potassium indium plutonium chloride (KInPuCl₅) (space group P1̄, no. 2) / r2SCAN+rVV10 / energy above the convex hull 70 meV atom⁻¹ / cohesive energy of the solid 3.77 eV atom⁻¹ / D_calc 3.85 g/cc / SOC-corrected formation energy -2.028 eV atom⁻¹
Y4Ni3Cu (space group Pmm2), (011) surface, ending in Ni over Cu / r2SCAN / E_vac − E_F 3.69 eV
intermetallic RuIrPd₂ (space group R3m, no. 160) / r2SCAN / interband contribution to ε_2 at 0.5 eV 130 / interband contribution to ε_2 at 0.75 eV 87 / interband contribution to ε_2 at 1 eV 73 / interband contribution to ε_2 at 1.25 eV 56 / interband contribution to ε_2 at 1.5 eV 44 / interband contribution to ε_2 at 2 eV 33
potassium tantalum ruthenium selenide (KTa₅Ru₄Se₂) (space group P4/mmm, no. 123) / r2SCAN+rVV10 / volume 17.1 Å³ per atom
PaIrAl5 (space group P4/mmm) / r2SCAN / lightness (L*) 79 / CIE 1976 a* coordinate 3 / CIELAB b* 2 / CIELAB chroma C* 3
Ir5Rh3 (space group P4/mmm) / RPA@r2SCAN / formation energy from the elements -0.01 eV atom⁻¹
Mg2SnGeN4 (space group Pc) / r2SCAN / net magnetic moment μ 0.00 Bohr magnetons per atom
orthorhombic PdSe₂(001)/monoclinic Al₂O₃(100) heterointerface / r2SCAN+rVV10 with HSE06 band edges / hole barrier from the film into the substrate 2.78 eV
Sr3Ni4Cu2P6 (space group Immm), (012) surface, no spin / r2SCAN / surface energy per unit area 0.84 J m⁻²
Ca5Y7Al16Cr2Si2O48 (space group P1) / r2SCAN+U shifted to the HSE06 gap / refractive index at 44° from [001] at a wavelength of 589 nm 1.81 / RI at 589 nm (vibration direction 48° from a) 2.01 / real part of the refractive index at 589 nm with the electric field 40° off the b axis 2.14
Ba2 Si1 Te4 (space group P2₁/m, no. 11) / the RPA on formation and cohesion (on r2SCAN's orbitals) / energy of formation from the elements within the RPA -1.27 eV atom⁻¹ / cohesive energy E_coh from ACFDT-RPA 3.69 eV atom⁻¹
barium scandium iridium oxide (Ba₂ScIrO₆) (space group Fm3̄m, no. 225), T = 600 K / r2SCAN / 50% quantile of the κ_L-weighted phonon frequency distribution for a 100 nm grain size 82 cm^-1 / 90% quantile of the κ_L-weighted phonon frequency distribution for a 100 nm grain size 278 cm^-1
pyrite-type palladium dinitride (space group Pa3̄, no. 205), T = 300 K / r2SCAN / median mean free path of heat-carrying phonons 34 nm / κ-weighted median phonon speed 2.5 km/s / median lifetime of the phonons responsible for heat conduction 12 ps
intermetallic Fe₅W₃ (space group R32, no. 155) / HSE06 / softest optical mode frequency at q = 0 (negative if unstable) 101.8 cm^-1
silver bromide (AgBr₂) (space group C2/m, no. 12) / r2SCAN+rVV10 / Ag-4d N(E_F) per eV per Ag atom 0.53 / Br-4p N(E_F) per eV per Br atom 0.73
cesium rubidium bromide (CsRb₂Br₃) (space group Immm, no. 71) / HSE06 / calculated energy band gap 5.51 eV
dehydroxylated pyrophyllite (Al₂Si₄O₁₁), +2.25% biaxial (001) strain at constant perpendicular cell length / SevenNet-0+D3(BJ) (machine-learned potential) (remark: without LO-TO splitting) / maximum zone-center phonon frequency (no LO-TO splitting) 1049 cm^-1
AlB2-type manganese diboride (space group P6/mmm, no. 191), Co on the Mn site, site fraction 1/8 / r2SCAN / average DOS within approximately ±0.4 eV of the Fermi level 0.239 states/eV per atom / spin polarisation of the electronic states near the Fermi level 28.23 % / total spin moment per cell 1.78 Bohr magnetons / largest on-site spin moment 3.121 Bohr magnetons
Ge1 P1 Ru2 Sr1 (space group I4mm, no. 107) / r2SCAN / NN Ru–P separation 2.31 angstrom / NN Ru–Ge separation 2.43 angstrom / NN Sr–Ge separation 3.30 angstrom
Cu2 Ge1 Mg1 Te4 (space group I4̄2m, no. 121), +4.5% biaxial (001) strain at constant perpendicular cell length / r2SCAN / average distance from each atom to its closest neighbor 2.693 angstrom / shortest Te–X distance (X in the first shell) 2.655 angstrom / d_max from Te to its first coordination shell 2.912 angstrom
intermetallic CaMg₆Cu₆ (space group Immm, no. 71) / r2SCAN / R(450 nm) 61 % / R(550 nm) 80 % / R(633 nm) 85 % / R(650 nm) 86 %
hafnium zirconate (space group Pc, no. 7), pair made of Sc on the Hf site and Al on the Zr site, long-range-ordered alloy / HSE06 (remark: Al_Zr–Sc_Hf(+2) can rearrange into a lower defect; the host may rearrange around Al_Zr–Sc_Hf(+2); Al_Zr–Sc_Hf can rearrange into a lower defect; the host may rearrange around Al_Zr(+1); the host may rearrange around Sc_Hf(+1)) / association energy for (Al_Zr-Sc_Hf)[+2] from Al_Zr[+1] + Sc_Hf[+1] (positive = bound) 1.06 eV
intermetallic TaPt (space group P4/mmm, no. 123) / r2SCAN / incompressibility 267 GPa
zirconium(IV) fluoride (space group P2₁/c, no. 14), (001) slab, d_slab = 11.5 Å / HSE06 / surface IP 11.62 eV
Y4Co4Ga (space group C2/m) / PBEsol / average DOS within approximately ±0.2 eV of the Fermi level 0.985 states/eV per atom / arithmetic mean of the Voigt and Reuss shear moduli 30.26 GPa / modulus of elasticity (Hill average) 81.91 GPa / Poisson's ratio ν_H in the Hill approximation 0.353 / longitudinal wave velocity of the polycrystalline aggregate 4.474 km/s / transverse wave speed c_T in a polycrystalline solid 2.130 km/s
La2MgCSb (space group P4/mmm) / r2SCAN / D(E_F) with spin-orbit interaction 0.38 per eV per atom
Zn4B6O13 (space group I-43m), Zn vacancy / r2SCAN with HSE06 band edges / E(+1/+2) - E_VBM 0.71 eV / E_CBM - E(+1/+2) 4.77 eV / E(-2/-1) - E_VBM 2.63 eV / E_CBM - E(-2/-1) 2.85 eV
lithium samarium thulium selenide (Li₃Sm₂TmSe₆) (space group C2/m, no. 12) / r2SCAN / electron effective mass along b 0.42 m₀ / electron mass parallel to the a-axis 0.42 m₀ / m_e* (⊥ ab) 0.53 m₀
Br3 Nb1 Se1 (space group P2/c, no. 13) / r2SCAN+rVV10 / stiffness coefficient c44 2.2 GPa / stiffness coefficient c55 9.3 GPa / stiffness coefficient c66 1.8 GPa / stiffness coefficient c15 -2.0 GPa / stiffness coefficient c25 0.7 GPa / stiffness coefficient c35 -7.5 GPa
MoNi4Pd2Zn (space group P-4m2) / MACE-MPA-0 (machine-learned potential) / softest optical mode frequency at q = 0 (negative if unstable) 106.2 cm^-1
amorphous 63.5SiO₂·26TiO₂·4.2Al₂O₃·6.2ZrO₂ / r2SCAN with HSE06's shift (remark: a learned potential made the glass) / calculated Tauc gap 4.512 eV / index of refraction (n) for 633 nm light 1.730
diantimony trisulfide (space group R3̄m, no. 166) / r2SCAN and r2SCAN+rVV10 / high-frequency dielectric constant ε_∞ 15.8 / lattice contribution to the permittivity ε_latt 132 / RI 3.98 / Δn 1.257 / sub-bandgap reflectance 0.358 / electronic polarizability 24.2 Å³ per formula unit; vs experiment: Sb2S3 (Pnma): electronic permittivity 7.2 (in the basal plane, 320 K, infrared reflectance); Sb2S3 (amorphous): refractive index 2.943 (at 800 nm, ellipsometry); Sb2S3 (stibnite, Pnma): size of the birefringence 0.75 (single crystal, at 589 nm, difference of two measured principal indices)